{"formula": "rhombohedral GeTe(112̄0)/monoclinic HgCdO₂(010) interface", "xc": "r2SCAN+rVV10", "work of separation [J/m²]": 1.39, "shortest distance across [Å]": 1.78, "interface dipole [eV]": 0.654}
{"formula": "orthorhombic BaBr₂(100)/cubic RuGe(100) interface", "xc": "r2SCAN+rVV10", "work of separation [J/m²]": 0.74, "shortest distance across [Å]": 2.55, "interface dipole [eV]": 0.01}
{"formula": "scheelite-type CaWO₄(001)/α-CaF₂(110) interface, lattice match 3", "xc": "r2SCAN+rVV10", "work of separation [J/m²]": 0.939, "shortest distance across [Å]": 2.20, "interface dipole [eV]": 1.58}
{"formula": "CaF₂(111) (fluorite structure) covered by Pb(111)", "xc": "r2SCAN+rVV10", "remark": "this method failed a lab check: a work of adhesion's change between two substrates", "work of separation [J/m²]": 0.280, "work of adhesion (at most twice the metal's surface energy) [J/m²]": 0.282, "contact angle [degrees]": 113}
{"formula": "orthorhombic PdGe(111)/orthorhombic TiSi(001) interface", "xc": "r2SCAN+rVV10", "work of separation [J/m²]": 2.85, "shortest distance across [Å]": 2.35, "contact potential [eV]": 0.52}
{"formula": "YF₃(010) (β-YF3 structure) covered by V(110)", "xc": "r2SCAN+rVV10", "remark": "this method failed a lab check: a work of adhesion's change between two substrates", "work of separation [J/m²]": 0.700, "work of adhesion (at most twice the metal's surface energy) [J/m²]": 0.698, "contact angle [degrees]": 140}
{"formula": "hexagonal WSe₂(0001)/palmierite-type Ba₃P₂O₈(0001) interface", "xc": "r2SCAN+rVV10", "work of separation [J/m²]": 0.329, "shortest distance across [Å]": 3.61, "interface dipole [eV]": 0.431}
{"formula": "Amm2 BaTiO3(100) on P4/nmm LaOF(001)", "xc": "r2SCAN+rVV10", "work of separation [J/m²]": 2.05, "shortest distance across [Å]": 1.91, "interface dipole [eV]": -1.08}
{"formula": "trigonal Ge₂Sb₂Te₅(0001)/hexagonal CdS(0001)A interface", "xc": "r2SCAN+rVV10", "work of separation [J/m²]": 0.37, "shortest distance across [Å]": 3.18, "interface dipole [eV]": -0.55}
{"formula": "tetragonal LaOF(100)/2H delafossite AgAlO₂(101̄0) interface", "xc": "r2SCAN+rVV10", "work of separation [J/m²]": 0.758, "shortest distance across [Å]": 2.25, "interface dipole [eV]": -0.371}
{"formula": "cubic FeCo(110)/tetragonal FeNi(100) interface", "xc": "r2SCAN+rVV10", "work of separation [J/m²]": 4.49, "shortest distance across [Å]": 2.24, "contact potential [eV]": 0.499}
{"formula": "cubic Laves phase PrMg₂(111)/cubic AcH₂(111) interface", "xc": "r2SCAN+rVV10", "work of separation [J/m²]": 1.12, "shortest distance across [Å]": 2.13, "contact potential [eV]": 1.47}
{"formula": "tetragonal FeNi(100)/rhombohedral Y₂C(0001) interface", "xc": "r2SCAN+rVV10", "work of separation [J/m²]": 3.35, "shortest distance across [Å]": 2.57, "contact potential [eV]": 0.41}
{"formula": "hexagonal Mg(0001)/hexagonal BeO(0001)A interface", "xc": "r2SCAN+rVV10", "remark": "this method failed a lab check: work of separation", "work of separation [J/m²]": 1.12}
{"formula": "Pnnm CaCl2(100) on P42/ncm AuI(001)", "xc": "r2SCAN+rVV10", "work of separation [J/m²]": 0.127, "shortest distance across [Å]": 3.67, "interface dipole [eV]": 0.662}
{"formula": "orthorhombic SnS(100)/rhombohedral Ge₄As₂Te₇(0001) interface", "xc": "r2SCAN+rVV10", "work of separation [J/m²]": 0.32, "shortest distance across [Å]": 3.45, "interface dipole [eV]": -0.06}